crystal  symmetry  case  theory  remark  result
hexagonal calcium hydroxide chloride  P6₃mc, #186  self-localized electron  DFT-r2SCAN  -  self-trapping energy 0.22 eV; level position below the CBM 1.65 eV; distortion energy E_dist 1.43 eV
K2ZrGe2O7  C2/c  self-trapped electron  DFT-r2SCAN  -  self-trapping energy 0.70 eV; level position below the CBM 2.96 eV; distortion energy E_dist 2.26 eV; activation energy for hopping 0.70 eV
Ba₅V₃O₁₂F apatite  -  self-localized electron  DFT-r2SCAN  -  self-trapping energy 0.89 eV; level position below the CBM 1.94 eV; distortion energy E_dist 1.05 eV; activation energy for hopping 0.40 eV
Ca5MgTe6  C2/m  self-trapped hole  r2SCAN+rVV10  no self-trapped carrier was found  self-trapping energy 0.00 eV
Cs5BiMo4O16  C2/c  self-trapped hole  DFT-r2SCAN  -  self-trapping energy 0.84 eV; E_t − E_v 1.85 eV; distortion energy E_dist 1.01 eV
triclinic CaZrGeO₅  P1̄, #2  hole self-trapping  DFT-r2SCAN  -  self-trapping energy 1.11 eV; E_t − E_v 2.61 eV; distortion energy E_dist 1.50 eV; activation energy for hopping 0.56 eV